{"formula": "Ba3In2As4", "sg": "C2/m", "xc": "r2SCAN+rVV10", "rms displacement at 298 K (As, a) [Å]": 0.116, "rms displacement at 298 K (As, b) [Å]": 0.114}
{"formula": "tetragonal RuIr2Ga4", "sg": "#139", "xc": "r²SCAN", "mean interband ε2 from 800 to 2500 nm": 37}
{"formula": "RuRhPt4", "sg": "P4/mmm", "xc": "r²SCAN", "mean Bader charge (Ru) [e]": 0.42, "mean Bader charge (Rh) [e]": 0.25, "mean Bader charge (Pt) [e]": -0.17}
{"formula": "tetragonal Nb4FeGe", "sg": "#124", "xc": "r²SCAN", "mean Bader basin volume (Nb) [Å³]": 16.6, "mean Bader basin volume (Fe) [Å³]": 14.9, "mean Bader basin volume (Ge) [Å³]": 18.0}